We ran r2SCAN on Ca₂InSbN [P4/mmm, tetragonal] and found that its formation energy from the elements is -0.84 eV per atom. We ran r²SCAN+D3(BJ)-ATM on Zn₄HgTe₅ [R3m, rhombohedral] and found that its calculated VBM–CBM gap is 0.87 eV. We ran HSE06 on MoNi [Pmma, orthorhombic] (cell parameters taken from MoIr) and found that its lowest zone-center optical phonon frequency (negative if imaginary) is 22.49 1/cm. We ran r2SCAN on SiTaAlON glass (16.5 at.% Si, 15.1 at.% Ta, 3.5 at.% Al, 42.1 at.% O and 22.7 at.% N) (remark: a learned potential made the glass) and found that its energy of formation is -2.188 eV per atom. When Pd₆AlTe [P4/mmm, tetragonal] is calculated with r2SCAN, the Pd 4d electron count per atom (filled states) is 9.3, the occupied Pd 4d band center relative to the Fermi level is -2.86 eV, the Al 3p electron count per atom (filled states) is 1.9, the occupied Al 3p band center relative to the Fermi level is -4.08 eV, the Te 5s electron count per atom (filled states) is 1.8 and the occupied Te 5s band center relative to the Fermi level is -12.43 eV. When CdSiAsN [I2₁2₁2₁, orthorhombic] is calculated with HISS, the average DOS within approximately ±0.4 eV of the Fermi level is 0.015 states/eV per atom. We ran r2SCAN on La₃MnGaS₇ [P6₃, hexagonal] (at a temperature of 600 K) and found that its phonon frequency below which 50% of the heat is carried for a grain size of 100 nm is 39 1/cm and its phonon frequency below which 90% of the heat is carried for a grain size of 100 nm is 102 1/cm. We ran DD-RSH-CAM on a S-on-Br substitution (SBr) in Cs₃Cl₂Br [P3̄m1, trigonal] (substituted fraction x = 1/4) and found that its calculated energy separation between the highest filled and lowest empty states is 4.164 eV, its net spin magnetization integrated over the cell is 1 μ_B and its largest atomic spin magnetic moment is 0.526 μ_B.